Simulation summary

At the HSE06+D3(BJ) level, a sheet of W2S3Te in C2/m (1 layer) (remark: doubtful) shows a surface electron affinity χ of 4.12 eV.
At the HSE06 level, the (11$\bar{2}$0) facet of AgTi$_2$P$_3$O$_{12}$ in R$\bar{3}$c (top layer 4 O, then P and 2 P, from the bulk band edges) shows a surface electron affinity χ of 6.30 eV.
At the r2SCAN level, the (100) surface of Cu4O3 in I41/amd (ending in half a plane of Cu over Cu2O3, from the bulk band edges) shows a surface electron affinity χ of 4.81 eV.
At the r2SCAN+rVV10 level, an ultrathin sheet of Bi$_2$BaO$_4$ in R$\bar{3}$m (3 ML) shows a surface electron affinity χ of 2.05 eV.
According to r2SCAN, the (110) surface of Hg2P3Cl in C2/c (ending in P over Hg, from the bulk band edges) has a surface electron affinity χ of 4.28 eV.
According to r2SCAN+rVV10, the (001) facet of monoclinic Y$_2$O$_3$ in C2/m (5.6 Å slab) has a surface electron affinity χ of 1.59 eV. In the lab, Y2O3 (Ia-3) shows a surface electron affinity of 1.84 eV.
According to r2SCAN+rVV10, the (10-1) surface of SO3 in P21/c (ending in O over S, from the bulk band edges) has a surface electron affinity χ of 3.59 eV.
According to HSE06, the (001) facet of Al$_2$SiTe in I$\bar{4}$2d (top layer half a layer of Al, then SiTe, from the bulk band edges) has a surface electron affinity χ of 3.78 eV.
According to r2SCAN, the (100) facet of cubic perovskite SrCsF$_3$ (top layer half a layer of CsF, then SrF$_2$, from the bulk band edges) has a surface electron affinity χ of -0.03 eV.
According to r2SCAN, the (110) facet of scheelite-type ZrSiO$_4$ (top layer 2 O, then ZrSi, from the bulk band edges) has a surface electron affinity χ of 2.98 eV.
According to HSE06, the (001) facet of Bi$_3$O$_2$Se$_3$ in I4/mmm (top layer Se, then Bi, from the bulk band edges) has a surface electron affinity χ of 4.43 eV.
According to HSE06, the (010) facet of CdHg$_2$S$_3$ in Cc (top layer Hg$_2$S$_2$, then HgCdS$_2$, from the bulk band edges) has a surface electron affinity χ of 5.43 eV.
According to HISS+SOC, an ultrathin sheet of Sb$_6$S$_4$Te$_5$ in C2/m (2 ML) has a surface electron affinity χ of 4.76 eV.
At the TASK level, an ultrathin sheet of ReMoS$_4$ shows an electron affinity χ of 4.27 eV.
At the HSE06 level, the (101) facet of BaSi2-type SrGe$_2$ (top layer Ge, then 3 Ge, from the bulk band edges) shows a surface electron affinity χ of 3.22 eV.
At the HSE06 level, the (001) facet of Ag$_2$BaTe$_2$ in Pnma (top layer Te, then Ag, from the bulk band edges) shows a surface electron affinity χ of 3.89 eV.